- AuGaHfO3 (P21/c): DFT-r2SCAN cell volume V 940.3 Å³, number of formula units Z 12, volume per atom 13.06 Å³
- Os4FeGa5 (P4/mmm): PET-OMat-S (machine-learned potential) cell volume V 139.3 Å³, number of formula units Z 1